DFT results

Q: What does r²SCAN give for intermetallic Sr3MgIn (#63)?
A: The d_NN(Sr–In) is 3.53 Å and the d_NN(Sr–Mg) is 3.54 Å.

Task: estimate the r²SCAN result for the sodium scandium hafnium oxide Na3Sc3HfO8 (#166).
Answer: d_NN(Hf–O) 2.08 Å, d_NN(Sc–O) 2.13 Å and d_NN(Na–O) 2.46 Å

Task: estimate the r²SCAN result for the lithium rhodium hydride Li2RhH4 (#139).
Answer: d_NN(Rh–H) 1.66 Å and d_NN(Li–H) 1.91 Å

Task: estimate the r²SCAN result for Ba4SrAl5Sn (P-6m2).
Answer: NN Al–Al separation 2.71 Å, d_NN(Ba–Al) 3.47 Å and d_NN(Sr–Sn) 3.47 Å

Q: What does r²SCAN give for the zinc titanium nitride ZnTiN2 (#122)?
A: The d_NN(Ti–N) is 1.92 Å and the d_NN(Zn–N) is 2.04 Å.

Q: What does r2SCAN+rVV10 give for NiC2N2H4S4 (P21/c)?
A: The d_NN(N–H) is 1.01 Å, the d_NN(C–N) is 1.31 Å, the d_NN(C–S) is 1.71 Å and the d_NN(Ni–S) is 2.19 Å.

Task: estimate the r²SCAN result for intermetallic Mg3Pt3CuZn2 (#189).
Answer: d_NN(Mg–Cu) 2.57 Å, d_NN(Mg–Zn) 2.62 Å and d_NN(Pt–Cu) 2.72 Å

Task: estimate the r²SCAN result for the palladium copper antimonide Pd4CuSb (#65).
Answer: d_NN(Pd–Cu) 2.65 Å and d_NN(Pd–Sb) 2.65 Å

Q: What does r²SCAN give for intermetallic MgGa2Bi (#123)?
A: The NN Ga–Ga separation is 3.03 Å and the d_NN(Mg–Bi) is 3.03 Å.

Q: What does r²SCAN give for intermetallic ScAgAu2Ga2 (#164)?
A: The d_NN(Au–Ga) is 2.57 Å, the d_NN(Ag–Ga) is 2.96 Å and the d_NN(Sc–Au) is 2.98 Å.

Task: estimate the r²SCAN result for KBeP3O9 (#19).
Answer: d_NN(P–O) 1.47 Å, d_NN(Be–O) 1.60 Å and d_NN(K–O) 2.72 Å

Task: estimate the r²SCAN result for K2TeO4 (#70).
Answer: d_NN(Te–O) 1.82 Å and d_NN(K–O) 2.67 Å

Task: estimate the r2SCAN+rVV10 result for C8H2Cl5N (P21/m).
Answer: d_NN(C–H) 1.08 Å, d_NN(C–N) 1.28 Å, NN C–C separation 1.38 Å and d_NN(C–Cl) 1.70 Å

Q: What does r2SCAN+rVV10 give for Li2TlVSe4 (I-42m)?
A: The d_NN(V–Se) is 2.28 Å, the d_NN(Li–Se) is 2.62 Å and the d_NN(Tl–Se) is 3.29 Å.

Task: estimate the r2SCAN+rVV10 result for RbAtBr2 (#166).
Answer: d_NN(At–Br) 2.79 Å and d_NN(Rb–Br) 3.41 Å

Q: What does r2SCAN+U+rVV10 give for Rb3Ag2CrBr9 (P-3m1)?
A: The d_NN(Cr–Br) is 2.53 Å, the d_NN(Ag–Br) is 2.66 Å and the d_NN(Rb–Br) is 3.73 Å.

Q: What does r²SCAN give for intermetallic TmPdSn (#62)?
A: The d_NN(Pd–Sn) is 2.66 Å and the d_NN(Tm–Pd) is 3.06 Å.

Q: What does r²SCAN give for intermetallic LaPt4Al (#65)?
A: The d_NN(Pt–Al) is 2.62 Å and the d_NN(La–Pt) is 3.00 Å.

Task: estimate the r2SCAN+rVV10 result for RbLi2RuCl8 (P-1).
Answer: d_NN(Li–Cl) 2.28 Å, d_NN(Ru–Cl) 2.28 Å and d_NN(Rb–Cl) 3.34 Å

Task: estimate the r²SCAN result for the zinc ruthenium oxide ZnRuO4 (#13).
Answer: d_NN(Ru–O) 1.79 Å and d_NN(Zn–O) 2.01 Å

Task: estimate the r²SCAN result for the palladium oxide Pd7O8 (#200).
Answer: d_NN(Pd–O) 2.01 Å

Q: What does r²SCAN give for the strontium yttrium titanium oxide Sr3YTi2O9 (#164)?
A: The d_NN(Ti–O) is 1.88 Å, the d_NN(Y–O) is 2.19 Å and the d_NN(Sr–O) is 2.69 Å.

Q: What does r2SCAN+rVV10 give for the gold aluminum telluride AuAlTe (#12)?
A: The d_NN(Au–Al) is 2.53 Å and the d_NN(Al–Te) is 2.66 Å.

Q: What does r²SCAN give for intermetallic V8WMo4 (#8)?
A: The NN V–V separation is 2.46 Å, the d_NN(V–Mo) is 2.53 Å and the d_NN(V–W) is 2.61 Å.

Q: What does r2SCAN+rVV10 give for Na4CdP2 (R-3m)?
A: The d_NN(Cd–P) is 2.39 Å and the d_NN(Na–P) is 2.87 Å.

Q: What does r2SCAN+rVV10 give for the sodium indium tantalum chloride NaInTaCl6 (#163)?
A: The d_NN(Ta–Cl) is 2.42 Å, the d_NN(Na–Cl) is 2.76 Å and the d_NN(In–Cl) is 3.09 Å.

Q: What does r2SCAN+rVV10 give for the rubidium silver bismuth arsenide Rb4Ag2BiAs (#38)?
A: The d_NN(Ag–As) is 2.54 Å, the d_NN(Ag–Bi) is 2.76 Å, the NN Rb–Rb separation is 3.51 Å and the d_NN(Rb–As) is 3.62 Å.

Task: estimate the r²SCAN result for ScIrCuSn (F-43m).
Answer: d_NN(Ir–Sn) 2.78 Å, d_NN(Sc–Cu) 2.78 Å and d_NN(Sc–Ir) 2.78 Å

Task: estimate the r²SCAN result for CaCu2GeS4 (#121).
Answer: d_NN(Ge–S) 2.22 Å, d_NN(Cu–S) 2.34 Å and d_NN(Ca–S) 2.74 Å

Task: estimate the r²SCAN result for intermetallic Y2Au4ZnIn (#123).
Answer: d_NN(Au–Zn) 2.93 Å, d_NN(Y–Au) 2.93 Å and d_NN(Au–In) 3.02 Å

Task: estimate the r2SCAN+U result for the chromium vanadium oxide CrVO4 (#12).
Answer: d_NN(V–O) 1.64 Å and d_NN(Cr–O) 1.92 Å

Task: estimate the r²SCAN result for NiAs-type CoS (#194).
Answer: d_NN(Co–S) 2.36 Å